{"formula": "L21 Cu2MnAl", "xc": "revPBE", "unit cell volume [Å³]": 213.9, "number of formula units Z": 4, "volume per atom [Å³]": 13.37}